Computed values

| Crystal | Symmetry | Case | Functional | Polycrystalline transverse sound velocity [km/s] | Debye temperature (elastic) [K] |
|---|---|---|---|---|---|
| Co3Rh | P63/mmc | - | r²SCAN | 2.964 | 436.7 |
| Al4Ge4ScY3 | Cm | - | PET-MAD-S 1.6 (machine-learned potential) | 3.308 | 403.9 |
| C4Nb2TaW | R-3m | R-3m-ordered, unlike-pair fraction 20% | MACE-MPA-0 (machine-learned potential) | 2.679 | 404.1 |